Calculated properties

CaYbAgSi3 [Fmmm] was studied in r²SCAN, where its states at the Fermi level equals 0.35 per eV per atom. Within r²SCAN, a neutral Cu monovacancy (V_Cu) in CuMg4Y [Cmmm] (Cu-rich chemical potentials) is found to have a formation energy of 0.87 eV. Within r²SCAN+rVV10, IrRhBaSb2 [I-4m2] is found to have a states at the Fermi level per eV per atom of its element (Ba 5d) of 0.70, a states at the Fermi level per eV per atom of its element (Rh 4d) of 0.41, a states at the Fermi level per eV per atom of its element (Ir 5d) of 0.43, a states at the Fermi level per eV per atom of its element (Sb 5s) of 0.040 and a states at the Fermi level per eV per atom of its element (Sb 5p) of 0.34. Within AM05, a neutral native C interstitial (C_i) in MoTa3C2 [P3m1] (calculated in a cell of 24 atoms) is found to have a density of states within about 0.4 eV of the Fermi level of 0.361 states/eV per atom. Sn2CaO3 [Pnma] (at a temperature of 600 K) was studied in r²SCAN+rVV10, where its median free path (heat carriers) equals 27 nm, its median speed (heat carriers) equals 2.1 km/s and its median lifetime (heat carriers) equals 13 ps. SrOsSi [P4/nmm] was studied in r²SCAN+rVV10, where its bulk modulus equals 34 GPa. The (0 0 1) facet of Rh3RuLa2P4 [P-4m2] (a half-occupied layer of La termination above P) was studied in r²SCAN, where its work function equals 1.66 eV. Within r²SCAN, HoIr3B2 [P6/mmm] (remark: 4f levels left out) is found to have a calculated band gap of 0.00 eV. Cu2GaF6 [Pnnm] was studied in r²SCAN (remark: may be too low, without LO-TO splitting), where its highest phonon frequency equals 550 cm-1. Within r²SCAN, Ga2ZnSr2 [C2/m] is found to have a bulk modulus of 38 GPa. Within PBEsol+DMFT, Ti3Si [Pm-3n] is found to have a largest lasting moment of a d shell in the paramagnet of 0.238 μB, a largest instantaneous moment of a d shell of 1.662 μB and a mass enhancement of the quasiparticles of 1.242. Hg2BiTlBr8 [P-1] was studied in HSE, where its calculated layer band gap equals 3.36 eV.